## Ga2Cu2Te3S (C2)
AMSET without the carriers' screening of phonons (r2SCAN's bands fitted to HSE06's, with spin-orbit coupling) results
Seebeck coefficient with 10¹⁹ electrons per cm³ at 600 K by AMSET: -241 μV/K
rate at which polar phonons scatter electrons in the pure crystal at 600 K: 26.9 per ps
share of polar phonons in the pure crystal's scattering of electrons at 600 K: 87 %
conductivity with 10¹⁹ electrons per cm³ at 600 K by AMSET: 253 S/cm

## PbSb2Te4 (R-3m)
AMSET without the carriers' screening of phonons (r2SCAN's bands fitted to HSE06's, with spin-orbit coupling) results
Seebeck coefficient with 10¹⁹ electrons per cm³ at 600 K by AMSET: -220 μV/K
rate at which polar phonons scatter electrons in the pure crystal at 600 K: 47.9 per ps
share of polar phonons in the pure crystal's scattering of electrons at 600 K: 91 %
conductivity with 10¹⁹ electrons per cm³ at 600 K by AMSET: 335 S/cm